According to HSE06+BSE, C4Cl3CoO4Si (R3) (at 4.5 GPa) has an energy of the first bright exciton of 3.428 eV and a BSE refractive index at 589 nm of 1.987. According to HSE06+BSE, RbSrIrH6 (F-43m) (on the lattice of CsSrIrH6) has an energy of the first bright exciton of 3.446 eV and a BSE refractive index at 589 nm of 2.046. At the HSE06+BSE level, 2H-barium nickelate (P6₃/mmc, hexagonal) (+2% (112̄0) biaxial strain, out-of-plane dimension fixed) shows an energy of the first bright exciton of 2.699 eV.